First-principles data

Y5AgTe4 in I4/m, no. 87; DFT-r2SCAN; free path beyond which half of the heat is carried at 300 K by the Boltzmann equation in r2SCAN: 26.8 nm; share of the heat-carrying phonons' scattering that is by four-phonon collisions at 300 K by the Boltzmann equation in r2SCAN: 13.5 %; rise in the lattice thermal conductivity in r2SCAN at 300 K with one isotope of each element: 1.64 %
AgPd3S4 in P42/m, no. 84; r2SCAN+rVV10; free path beyond which half of the heat is carried at 300 K by the Boltzmann equation in r2SCAN: 79.0 nm; share of the heat-carrying phonons' scattering that is by four-phonon collisions at 300 K by the Boltzmann equation in r2SCAN: 11.9 %